Calculated properties

Within r2SCAN, Ti3Rh3Ge2Si (P-62m) is found to have a 4p-projected electron count per Ge site in the occupied bands of 3.1, an E_F-referenced center of mass of the occupied Ge 4p partial DOS of -3.70 eV, a 3p-projected electron count per Si site in the occupied bands of 2.9 and an E_F-referenced center of mass of the occupied Si 3p partial DOS of -4.23 eV.